DFT results

With r2SCAN+rVV10 with HSE06 band edges, we obtain for the anti-K2NiF4-type Ca4Bi2O(001)/orthorhombic yttrium fluoride (010) heterojunction a valence-band edge of Ca4Bi2O above that of YF3 of 7.59 eV and a conduction-band edge of Ca4Bi2O above that of YF3 of -1.81 eV.